r²SCAN+rVV10 run on WSe2/CdI2 vdW heterojunction finished: Eb = 12.69 meV Å⁻², interlayer spacing = 3.699 Å, interface dipole = 0.051 eV
r²SCAN + spin-orbit coupling run on orthorhombic LiTiO(PO4), CB electrons (remark: The electrons are so heavy that they may hop rather than move in bands, which the calculation assumes) finished: maximum PF/τ at 300 K = 8.1 ×10¹⁰ W/(m K² s), maximum PF/τ at 600 K = 9.7 ×10¹⁰ W/(m K² s), maximum PF/τ at 900 K = 10 ×10¹⁰ W/(m K² s)
r²SCAN+rVV10 run on SrGeAs2 (I-42d) (remark: elastically unstable) finished: volumetric mass density = 4.89 g/cm3
r²SCAN+U run on CuRuO4 (No. 14) finished: magnitude of e²qQ/h at the Ru site = 138 MHz, highest pure quadrupole resonance frequency of ruthenium = 36.5 MHz
r2SCAN run on TaNbWSi6 (Fmm2), neutral Ta-on-Si antisite (next to 1 Nb, 5 Si, 1 Ta and 3 W), 27-atom cell finished: mean outward relaxation of the nearest neighbours around the defect = 0.054 Å, maximum displacement of a host atom from its unrelaxed position = 0.128 Å
r2SCAN run on Ni2BeSi2 (No. 164) finished: principal component of the electric field gradient at the nickel site = 3.00 ×10²¹ V/m², Ni quadrupolar asymmetry parameter ηQ = 0.00, magnitude of e²qQ/h at the Ni site = 11.8 MHz, highest pure quadrupole resonance frequency of nickel = 5.88 MHz, principal component of the electric field gradient at the beryllium site = 0.55 ×10²¹ V/m², Be quadrupolar asymmetry parameter ηQ = 0.00
HSE06 + spin-orbit coupling run on BaZnZr2N4 (Cmcm), holes finished: maximum PF/τ at 300 K = 12 ×10¹⁰ W/(m K² s), maximum PF/τ at 600 K = 25 ×10¹⁰ W/(m K² s), maximum PF/τ at 900 K = 35 ×10¹⁰ W/(m K² s)
r2SCAN run on Pd2Ag8Au (No. 12) finished: average interband ε₂ between 800 and 2500 nm = 14
PBEsol run on Mg6ZnAl (No. 123) finished: volume = 20.2 A^3/atom
r²SCAN shifted to the HSE06 gap run on KNO3 phase IV (No. 62) finished: n (E ∥ a, λ = 589 nm) = 1.50, n (E ∥ b, λ = 589 nm) = 1.67, refractive index nc at 589 nm = 1.56; vs experiment: refractive index 1.335 (at 589 nm, lower of two listed indices), refractive index 1.44 (orthorhombic nitre, at 589 nm, mean refractive index)
r2SCAN run on ZrFe4B2 (No. 136) finished: density of states at the Fermi level = 0.52 per eV per atom
r2SCAN run on Pt6AsTe3 (No. 160), (0001) face finished: surface energy σ = 0.12 J/m2